Within GGA-PBE, CaGe2F6 (Pmn2_1, no. 31) is found to have a conventional cell volume of 426.1 Å³ and a number of formula units Z of 2. Within GGA-PBE, TaNbCN (Pmm2, no. 25) is found to have a conventional cell volume of 44.91 Å³ and a number of atoms in the cell of 4. Rb2Ni2PtSe4 (Fmmm, no. 69) was studied in r2SCAN+rVV10, where its conventional cell volume equals 886.7 Å³ and its number of atoms in the cell equals 36. Within r²SCAN, CuNi2AuIn2 (Cmmm, no. 65) is found to have a conventional cell volume (12 atoms) of 206.4 Å³. MgVF6 (C2/m, no. 12) was studied in MACE-MPA-0+D3(BJ) (machine-learned potential), where its conventional cell volume equals 692.4 Å³ and its number of atoms in the cell equals 48. Within r²SCAN, LaNi2Ga (P6_3/mmc, no. 194) is found to have a conventional cell volume (Z = 2) of 145.9 Å³. Gd2ReC2 (Pnma) was studied in PBE+U, where its conventional cell volume equals 346.0 Å³ and its number of atoms in the cell equals 20. Sc2Zn2Al (Immm, no. 71) was studied in r²SCAN, where its conventional cell volume equals 185.2 Å³ and its number of formula units Z equals 2. ZrNbMn3Al (P-3m1, no. 164) was studied in r²SCAN, where its conventional cell volume (Z = 2) equals 189.7 Å³. MgNb2Se6 (P4_2/mnm, no. 136) was studied in GGA-PBE, where its conventional cell volume equals 446.6 Å³ and its number of formula units Z equals 2. Within r²SCAN, AgGaSnSiP4 (Pc, no. 7) is found to have a conventional cell volume (Z = 2) of 342.2 Å³. NiMnV4O12 (P-1, no. 2) was studied in r2SCAN+U, where its conventional cell volume (Z = 1) equals 200.0 Å³. Within r²SCAN, Na3TbDy2O6 (C2/m, no. 12) is found to have a conventional cell volume (24 atoms) of 332.2 Å³ and a volume per atom of 13.84 Å³. NbWSiC3 (P3m1, no. 156) was studied in r2SCAN-L, where its conventional cell volume equals 74.80 Å³ and its number of formula units Z equals 1. Within GGA-PBEsol, Mg2Cu (P4/mmm, no. 123) is found to have a conventional cell volume of 58.96 Å³, a number of formula units Z of 1 and a volume per atom of 19.65 Å³. Sr2BeN2 (I4/mmm, no. 139) was studied in HSE, where its conventional cell volume equals 171.4 Å³ and its number of atoms in the cell equals 10. rock-salt titanium nitride (Fm-3m, no. 225) was studied in CHGNet 0.3.0 (machine-learned potential), where its conventional cell volume (8 atoms) equals 76.64 Å³. TePI (P3m1, no. 156) was studied in rVV10, where its conventional cell volume equals 91.84 Å³ and its number of atoms in the cell equals 3. Within r²SCAN, IrCuAl (C2/m, no. 12) is found to have a conventional cell volume of 158.4 Å³, a number of formula units Z of 4 and a volume per atom of 13.20 Å³. niobium oxytrichloride (P4_2/mnm, no. 136) was studied in r2SCAN+rVV10, where its conventional cell volume equals 450.8 Å³, its number of formula units Z equals 4 and its volume per atom equals 22.54 Å³. Within r²SCAN, Ni3Al4O9 (C2/m, no. 12) is found to have a conventional cell volume of 593.9 Å³, a number of atoms in the cell of 64 and a volume per atom of 9.280 Å³. Cs2BaZn2Se3S (Cm, no. 8) was studied in PET-OMat-S (machine-learned potential), where its conventional cell volume equals 620.7 Å³ and its number of formula units Z equals 2. Y6Cu2ZnAg3 (I4mm, no. 107) was studied in GGA-PBEsol, where its conventional cell volume (Z = 2) equals 524.1 Å³. cobalt monophosphide (P6_3/mmc, no. 194) was studied in LDA, where its conventional cell volume equals 45.36 Å³ and its number of formula units Z equals 2.